First-principles data

- Ti$_{4}$PdSi (P4/mcc): r2SCAN energy above hull 90 meV/atom, cohesive energy 5.08 eV/atom, states at Fermi level 0.63 per eV per atom, unenhanced Sommerfeld coefficient 8.88 mJ/(mol K²), density 5.55 g/cm³
- ZrMn4As2 (P42/mnm): r2SCAN energy above hull 88 meV/atom, cohesive energy 3.93 eV/atom, states at Fermi level 0.72 per eV per atom, unenhanced Sommerfeld coefficient 11.83 mJ/(mol K²), density 7.28 g/cm³
- Sr$_{3}$Al$_{4}$Sn$_{2}$ (P-62m): r2SCAN energy above hull 104 meV/atom, cohesive energy 3.31 eV/atom, states at Fermi level 0.38 per eV per atom, unenhanced Sommerfeld coefficient 8.10 mJ/(mol K²), density 4.22 g/cm³, formation energy with spin-orbit coupling -0.395 eV/atom
- Ti$_{4}$CuO$_{2}$ (Cmcm): r2SCAN energy above hull 50 meV/atom, cohesive energy 5.71 eV/atom, states at Fermi level 0.55 per eV per atom, unenhanced Sommerfeld coefficient 9.10 mJ/(mol K²), density 5.69 g/cm³
- Zr5Si2Bi (I4/mcm): r2SCAN energy above hull 0.0 meV/atom, cohesive energy 5.78 eV/atom, states at Fermi level 0.77 per eV per atom, unenhanced Sommerfeld coefficient 14.48 mJ/(mol K²), density 7.25 g/cm³, formation energy with spin-orbit coupling -0.763 eV/atom
- Mg4Ag5 (P63/mcm): r2SCAN energy above hull 60 meV/atom, cohesive energy 2.49 eV/atom, states at Fermi level 0.27 per eV per atom, unenhanced Sommerfeld coefficient 5.76 mJ/(mol K²), density 6.47 g/cm³
- Ta$_{3}$Mn (Immm): r2SCAN energy above hull 90 meV/atom, cohesive energy 6.75 eV/atom, states at Fermi level 0.63 per eV per atom, unenhanced Sommerfeld coefficient 5.92 mJ/(mol K²), density 15.38 g/cm³, formation energy with spin-orbit coupling 0.010 eV/atom
- Pd$_{14}$AuZn (Amm2): r2SCAN energy above hull 25 meV/atom, cohesive energy 3.98 eV/atom, states at Fermi level 1.08 per eV per atom, unenhanced Sommerfeld coefficient 40.8 mJ/(mol K²), density 12.1 g/cm³, formation energy with spin-orbit coupling -0.085 eV/atom